Computed values

fergusonite GdTaO4 [C2/c]; HSE06 hybrid DFT; cell volume V: 303.4 Å³; number of atoms in the cell: 24
LaAgO3 [Ama2]; SevenNet-l3i5 (machine-learned potential); cell volume V (Z = 4): 309.6 Å³
KAlS2 [I-42d]; GGA-PBEsol; cell volume V: 393.7 Å³; number of atoms in the cell: 16
ZrNi4In [F-43m]; GGA-PBEsol; cell volume V: 318.7 Å³; number of formula units Z: 4; volume per atom: 13.28 Å³
CaGeN2 [I-42d]; r2SCAN meta-GGA; cell volume V (16 atoms): 210.6 Å³
PtCd4 [Ccce]; GGA-PBEsol (remark: doubtful); cell volume V: 458.3 Å³; number of atoms in the cell: 20
Pb31PdSe32 [C2/m]; HSEsol; cell volume V: 3607 Å³; number of formula units Z: 2
LaPt3Zn2 [P6/mmm]; r2SCAN meta-GGA; cell volume V (6 atoms): 107.8 Å³